Simulation summary

| compound | space group | method | occupation n_5p per Cs atom | Cs 5p-band center vs. VBM (occupied states) [eV] | occupation n_4p per Rb atom | Rb 4p-band center vs. VBM (occupied states) [eV] | occupation n_5p per I atom | I 5p-band center vs. VBM (occupied states) [eV] |
|---|---|---|---|---|---|---|---|---|
| cesium rubidium sodium iodide CsRbNa2I4 | #10 | r2SCAN+rVV10 | 6.0 | -7.05 | 6.0 | -9.74 | 5.7 | -0.69 |